Simulation summary

We ran BSE on r2SCAN on orthorhombic RbNa₂P (space group Pmmn) and found that its linear dichroism of the P K edge is 0.22 Mb and its depth of the P K edge's first peak under the conduction band by the Bethe-Salpeter equation is -1.2 eV.